When a neutral lithium-on-antimony antisite in Rb2Li4SbBi (Pmm2) (simulation box of 32 atoms) is calculated with DSH (remark: doubtful: a hybrid seldom loses a moment, so this one has probably kept a false state from its start), the net spin moment of the cell is 0.000 μB and the largest spin moment on one atom is 0.011 μB.